Q: What does r²SCAN give for Ca2(AsO4)Cl in Pbcm (at 300 K)?
A: The cubic anharmonic force as a percentage of the harmonic force at classical thermal displacements is 16, the percent of heat-carrying phonon scattering due to four-phonon processes is 9 and the percentage contribution of tunneling to thermal conductivity is 20.